Calculated properties

Ni1 S8 V4 (P-1, no. 2) by hybrid DFT (HSE06) => conduction-band effective mass along the lightest axis 0.97 mₑ, electron effective mass along the heaviest direction 15 mₑ, smallest eigenvalue of the hole effective mass tensor 0.58 mₑ
FeTaTe3 (P21/m) by hybrid DFT (HSE06) => conduction-band effective mass along the lightest axis 0.11 mₑ, electron effective mass along the heaviest direction 2.6 mₑ, density-of-states mass of conduction electrons 0.94 mₑ, effective density of states in the conduction band at 300 K 2.3e+19 cm^-3, effective mass of holes 0.68 mₑ, smallest eigenvalue of the hole effective mass tensor 0.41 mₑ
In2 Mn1 S6 Ti2 (C2/m, no. 12) by hybrid DFT (HSE06) => conduction-band effective mass along the lightest axis 0.64 mₑ, electron effective mass along the heaviest direction 1.2 mₑ, density-of-states mass of conduction electrons 0.97 mₑ, effective density of states in the conduction band at 300 K 2.4e+19 cm^-3, effective mass of holes 0.27 mₑ, smallest eigenvalue of the hole effective mass tensor 0.12 mₑ